compound  symmetry  theory  remark  result
tetragonal Cu2BeGeTe4  I-4  r²SCAN+rVV10  -  density 5.92 g cm⁻³; energy above the convex hull of competing phases 10 meV atom⁻¹; cohesive energy of the solid 3.47 eV atom⁻¹
trigonal CoNi  P-3m1  DFT-PBEsol  -  density 9.40 g cm⁻³; energy above the convex hull of competing phases 22 meV atom⁻¹; density of states at the Fermi energy 1.13 per eV per atom
trigonal CaBe2Sb2  P-3m1  r²SCAN+rVV10  -  density 4.57 g cm⁻³; energy above the convex hull of competing phases 43 meV atom⁻¹; cohesive energy of the solid 3.51 eV atom⁻¹
tetragonal SrVO3F  P4/nmm  DFT-r2SCAN  -  density 4.39 g cm⁻³; energy above the convex hull of competing phases 175 meV atom⁻¹; cohesive energy of the solid 5.65 eV atom⁻¹; density of states at the Fermi energy 0.03 per eV per atom
amorphous Ga65Zn35 oxide  -  r²SCAN+rVV10  a learned potential made the glass  density 5.27 g cm⁻³
L12 Fe3Ga  -  DFT-r2SCAN  -  density 8.16 g cm⁻³; energy above the convex hull of competing phases -26 meV atom⁻¹; cohesive energy of the solid 4.33 eV atom⁻¹; density of states at the Fermi energy 0.39 per eV per atom
TaB3  C2/m  DFT-r2SCAN  -  density 10.3 g cm⁻³
monoclinic Zr28Ti8TlIn7Pb6C20Bi6Te  Cm  DFT-r2SCAN  -  density 7.76 g cm⁻³; energy above the convex hull of competing phases 55 meV atom⁻¹; cohesive energy of the solid 5.95 eV atom⁻¹; density of states at the Fermi energy 0.27 per eV per atom